lead(II) zirconate (Amm2, orthorhombic); DFT (PBEsol); unit cell volume: 144.9 Å³; number of formula units Z: 2
Cu2CdGeTe4 (I-42m, tetragonal); ωB97X; unit cell volume (Z = 2): 467.8 Å³; volume per atom: 29.24 Å³
B4BiAsSb2 (Amm2, orthorhombic); DFT (PBEsol); unit cell volume: 276.1 Å³; number of atoms in the cell: 16; volume per atom: 17.26 Å³
La4SiGeS2 (I-4m2, tetragonal); HSEsol; unit cell volume: 435.6 Å³; number of formula units Z: 2